DFT results

Q: What does r2SCAN with HSE06 band edges give for As in an interstitial position (As_i) in 4H-SiC (growth conditions giving the lowest defect formation energy) (remark: further charges may be stable)?
A: The formation energy in the -2 charge state with the Fermi level at the valence band maximum is 17.58 eV and the formation energy in the -3 charge state with the Fermi level at the valence band maximum is 20.96 eV.